Computed values

1. bilayer with GaS on top of PdS2: r²SCAN+rVV10 with HSE06 band edges conduction band discontinuity ΔE_c (positive if higher in the top layer) 0.434 eV
2. bilayer with MoSeS on top of MoTeS: r²SCAN+rVV10 with HSE06 band edges conduction band discontinuity ΔE_c (positive if higher in the top layer) 0.371 eV
3. GaS on SnSb2Te4: r²SCAN+rVV10 with HSE06 band edges conduction band discontinuity ΔE_c (positive if higher in the top layer) 0.920 eV
4. bilayer with ZrSe2 on top of WS2: r²SCAN+rVV10 with HSE06 band edges conduction band discontinuity ΔE_c (positive if higher in the top layer) -1.09 eV
5. bilayer with MgBr2 on top of BiClTe: r²SCAN+rVV10 with HSE06 band edges conduction band discontinuity ΔE_c (positive if higher in the top layer) 2.25 eV
6. bilayer with MoSTe on top of MoxW1−xS2 (x = 0.25): r²SCAN+rVV10 with HSE06 band edges conduction band discontinuity ΔE_c (positive if higher in the top layer) 0.606 eV
7. bilayer with YOBr on top of PtSeS: r²SCAN+rVV10 with HSE06 band edges conduction band discontinuity ΔE_c (positive if higher in the top layer) 2.44 eV
8. bilayer with PtS2 on top of PtTeS: r²SCAN+rVV10 with HSE06 band edges conduction band discontinuity ΔE_c (positive if higher in the top layer) 0.922 eV
9. bilayer with LaOI on top of WSe2: r²SCAN+rVV10 with HSE06 band edges conduction band discontinuity ΔE_c (positive if higher in the top layer) 1.02 eV
10. bilayer with HfSeS on top of HfSSe: r²SCAN+rVV10 with HSE06 band edges conduction band discontinuity ΔE_c (positive if higher in the top layer) 0.064 eV
11. bilayer with GaS on top of WSe2: r²SCAN+rVV10 with HSE06 band edges conduction band discontinuity ΔE_c (positive if higher in the top layer) -0.00186 eV
12. bilayer with ZrSe2 on top of phosphorene: r²SCAN+rVV10 with HSE06 band edges conduction band discontinuity ΔE_c (positive if higher in the top layer) -1.00 eV